First-principles data

* Ti3Tc2Zn (P4/mmm): r²SCAN net spin moment 0.0 Bohr magnetons per atom
* Y₇In₃C₂ (Cmmm): r²SCAN real relative permittivity (n² − k²) at 633 nm 8.4, ε_2 at 633 nm 21
* stannite copper zinc silicon sulfide, Cu monovacancy: DD-RSH-CAM acceptor ionization energy (0/-1) 0.72 eV, (0/-1) thermodynamic transition level below the conduction band edge 2.46 eV
* NbPd₂Pt₃ (P2₁/m): r²SCAN closest Pd–Pt contact distance 2.69 Å, closest Nb–Pd contact distance 2.73 Å, closest Nb–Pt contact distance 2.73 Å